Simulation summary

* trigonal LiInSiF6 (No. 149): r²SCAN shifted to the HSE06 gap energy at which direct absorption first reaches 1 per micrometre 5.07 eV, calculated absorption edge offset above Eg 0.20 eV, energy at which direct absorption first reaches 10 per micrometre 5.09 eV, direct optical absorption coefficient α at λ = 589 nm 0.00 per μm, photovoltaic efficiency limit of a 0.5 μm film from direct optical transitions 0.0 %
* Rb2Na4Be2O5 (P42/mnm): r²SCAN shifted to the HSE06 gap energy at which direct absorption first reaches 1 per micrometre 4.62 eV, calculated absorption edge offset above Eg 0.48 eV, energy at which direct absorption first reaches 10 per micrometre 5.90 eV, direct optical absorption coefficient α at λ = 589 nm 0.00 per μm, photovoltaic efficiency limit of a 0.5 μm film from direct optical transitions 0.0 %
* trigonal K2Mn(PO4)2 (No. 147): r²SCAN+U shifted to the HSE06 gap energy at which direct absorption first reaches 1 per micrometre 3.65 eV, calculated absorption edge offset above Eg 0.05 eV, energy at which direct absorption first reaches 10 per micrometre 3.67 eV, direct optical absorption coefficient α at λ = 589 nm 0.00 per μm, photovoltaic efficiency limit of a 0.5 μm film from direct optical transitions 0.7 %
* rhombohedral Na2MgCdCl6 (No. 146): r²SCAN shifted to the HSE06 gap energy at which direct absorption first reaches 1 per micrometre 5.27 eV, calculated absorption edge offset above Eg 0.10 eV, energy at which direct absorption first reaches 10 per micrometre 5.81 eV, direct optical absorption coefficient α at λ = 589 nm 0.00 per μm, photovoltaic efficiency limit of a 0.5 μm film from direct optical transitions 0.0 %
* α-KDyW2O8: r²SCAN shifted to the HSE06 gap (remark: 4f levels left out) energy at which direct absorption first reaches 1 per micrometre 5.31 eV, calculated absorption edge offset above Eg 0.14 eV, energy at which direct absorption first reaches 10 per micrometre 5.44 eV, direct optical absorption coefficient α at λ = 589 nm 0.00 per μm, photovoltaic efficiency limit of a 0.5 μm film from direct optical transitions 0.0 %
* NaCaBiBr6 (P-31c): r²SCAN+rVV10 shifted to the HSE06 gap energy at which direct absorption first reaches 1 per micrometre 4.57 eV, calculated absorption edge offset above Eg 0.07 eV, energy at which direct absorption first reaches 10 per micrometre 4.61 eV, direct optical absorption coefficient α at λ = 589 nm 0.00 per μm, photovoltaic efficiency limit of a 0.5 μm film from direct optical transitions 0.0 %
* triclinic HgMnI3 (No. 2): r²SCAN+U+rVV10 shifted to the HSE06 gap energy at which direct absorption first reaches 1 per micrometre 2.77 eV, calculated absorption edge offset above Eg 0.08 eV, energy at which direct absorption first reaches 10 per micrometre 2.80 eV, direct optical absorption coefficient α at λ = 589 nm 0.00 per μm, photovoltaic efficiency limit of a 0.5 μm film from direct optical transitions 7.4 %
* trigonal KZnCrCl6 (No. 163): r²SCAN+U+rVV10 shifted to the HSE06 gap energy at which direct absorption first reaches 1 per micrometre 4.21 eV, calculated absorption edge offset above Eg 0.00 eV, energy at which direct absorption first reaches 10 per micrometre 4.33 eV, direct optical absorption coefficient α at λ = 589 nm 0.00 per μm, photovoltaic efficiency limit of a 0.5 μm film from direct optical transitions 0.0 %
* monoclinic P2Te4O13 (No. 14): r²SCAN+rVV10 shifted to the HSE06 gap energy at which direct absorption first reaches 1 per micrometre 4.66 eV, calculated absorption edge offset above Eg 0.15 eV, energy at which direct absorption first reaches 10 per micrometre 5.04 eV, direct optical absorption coefficient α at λ = 589 nm 0.00 per μm, photovoltaic efficiency limit of a 0.5 μm film from direct optical transitions 0.0 %
* monoclinic Ba2MnBr6 (No. 14): r²SCAN+U+rVV10 shifted to the HSE06 gap energy at which direct absorption first reaches 1 per micrometre 5.06 eV, calculated absorption edge offset above Eg 0.35 eV, energy at which direct absorption first reaches 10 per micrometre 5.79 eV, direct optical absorption coefficient α at λ = 589 nm 0.00 per μm, photovoltaic efficiency limit of a 0.5 μm film from direct optical transitions 0.0 %
* triclinic BaSnVF6 (No. 1): r²SCAN+U shifted to the HSE06 gap energy at which direct absorption first reaches 1 per micrometre 3.25 eV, calculated absorption edge offset above Eg 0.24 eV, energy at which direct absorption first reaches 10 per micrometre 5.97 eV, direct optical absorption coefficient α at λ = 589 nm 0.00 per μm, photovoltaic efficiency limit of a 0.5 μm film from direct optical transitions 2.3 %
* monoclinic Ca2MnAsO6 (No. 11): r²SCAN+U shifted to the HSE06 gap energy at which direct absorption first reaches 1 per micrometre 3.13 eV, calculated absorption edge offset above Eg 0.29 eV, energy at which direct absorption first reaches 10 per micrometre 3.94 eV, direct optical absorption coefficient α at λ = 589 nm 0.00 per μm, photovoltaic efficiency limit of a 0.5 μm film from direct optical transitions 2.8 %
* Sr2NpTiO6 (C2/m): r²SCAN shifted to the HSE06 gap energy at which direct absorption first reaches 1 per micrometre 2.98 eV, calculated absorption edge offset above Eg 0.06 eV, energy at which direct absorption first reaches 10 per micrometre 3.06 eV, direct optical absorption coefficient α at λ = 589 nm 0.00 per μm, photovoltaic efficiency limit of a 0.5 μm film from direct optical transitions 5.0 %
* monoclinic KSrCdBr5 (No. 15): r²SCAN+rVV10 shifted to the HSE06 gap energy at which direct absorption first reaches 1 per micrometre 4.64 eV, calculated absorption edge offset above Eg 0.08 eV, energy at which direct absorption first reaches 10 per micrometre 5.29 eV, direct optical absorption coefficient α at λ = 589 nm 0.00 per μm, photovoltaic efficiency limit of a 0.5 μm film from direct optical transitions 0.0 %
* KAgTeCl6 (P312): r²SCAN shifted to the HSE06 gap+SOC energy at which direct absorption first reaches 1 per micrometre 3.35 eV, calculated absorption edge offset above Eg 0.09 eV, energy at which direct absorption first reaches 10 per micrometre 3.83 eV, direct optical absorption coefficient α at λ = 589 nm 0.00 per μm, photovoltaic efficiency limit of a 0.5 μm film from direct optical transitions 2.0 %
* trigonal SrCaMgCl6 (No. 163): r²SCAN+rVV10 shifted to the HSE06 gap energy at which direct absorption first reaches 1 per micrometre 7.02 eV, calculated absorption edge offset above Eg 0.15 eV, energy at which direct absorption first reaches 10 per micrometre 7.49 eV, direct optical absorption coefficient α at λ = 589 nm 0.00 per μm, photovoltaic efficiency limit of a 0.5 μm film from direct optical transitions 0.0 %
* rhombohedral KNa2BiBr6 (No. 146): r²SCAN+rVV10 shifted to the HSE06 gap energy at which direct absorption first reaches 1 per micrometre 4.58 eV, calculated absorption edge offset above Eg 0.09 eV, energy at which direct absorption first reaches 10 per micrometre 4.60 eV, direct optical absorption coefficient α at λ = 589 nm 0.00 per μm, photovoltaic efficiency limit of a 0.5 μm film from direct optical transitions 0.0 %
* orthorhombic C8H2N10O9 (No. 43): r²SCAN+rVV10 shifted to the HSE06 gap energy at which direct absorption first reaches 1 per micrometre 3.87 eV, calculated absorption edge offset above Eg 0.03 eV, energy at which direct absorption first reaches 10 per micrometre 4.06 eV, direct optical absorption coefficient α at λ = 589 nm 0.00 per μm, photovoltaic efficiency limit of a 0.5 μm film from direct optical transitions 0.1 %
* monoclinic KTlBeCl4 (No. 11): r²SCAN+rVV10 shifted to the HSE06 gap energy at which direct absorption first reaches 1 per micrometre 5.83 eV, calculated absorption edge offset above Eg 0.03 eV, energy at which direct absorption first reaches 10 per micrometre 5.94 eV, direct optical absorption coefficient α at λ = 589 nm 0.00 per μm, photovoltaic efficiency limit of a 0.5 μm film from direct optical transitions 0.0 %
* trigonal Fr3Bi2Cl9 (No. 164): r²SCAN shifted to the HSE06 gap+SOC energy at which direct absorption first reaches 1 per micrometre 2.90 eV, calculated absorption edge offset above Eg 0.13 eV, energy at which direct absorption first reaches 10 per micrometre 3.12 eV, direct optical absorption coefficient α at λ = 589 nm 0.00 per μm, photovoltaic efficiency limit of a 0.5 μm film from direct optical transitions 5.4 %
* monoclinic Tl2BeCl4 (No. 11): r²SCAN+rVV10 shifted to the HSE06 gap energy at which direct absorption first reaches 1 per micrometre 4.66 eV, calculated absorption edge offset above Eg 0.09 eV, energy at which direct absorption first reaches 10 per micrometre 5.15 eV, direct optical absorption coefficient α at λ = 589 nm 0.00 per μm, photovoltaic efficiency limit of a 0.5 μm film from direct optical transitions 0.0 %
* C2H8N5O3P (P21/c): r²SCAN+rVV10 shifted to the HSE06 gap energy at which direct absorption first reaches 1 per micrometre 5.59 eV, calculated absorption edge offset above Eg 0.17 eV, energy at which direct absorption first reaches 10 per micrometre 5.73 eV, direct optical absorption coefficient α at λ = 589 nm 0.00 per μm, photovoltaic efficiency limit of a 0.5 μm film from direct optical transitions 0.0 %
* orthorhombic Ba2La4CuPtO10 (No. 65): r²SCAN shifted to the HSE06 gap energy at which direct absorption first reaches 1 per micrometre 3.38 eV, calculated absorption edge offset above Eg 0.04 eV, energy at which direct absorption first reaches 10 per micrometre 5.04 eV, direct optical absorption coefficient α at λ = 589 nm 0.00 per μm, photovoltaic efficiency limit of a 0.5 μm film from direct optical transitions 1.6 %
* triclinic C9H9NO2 (No. 2): r²SCAN+rVV10 shifted to the HSE06 gap energy at which direct absorption first reaches 1 per micrometre 4.13 eV, calculated absorption edge offset above Eg 0.11 eV, energy at which direct absorption first reaches 10 per micrometre 4.40 eV, direct optical absorption coefficient α at λ = 589 nm 0.00 per μm, photovoltaic efficiency limit of a 0.5 μm film from direct optical transitions 0.0 %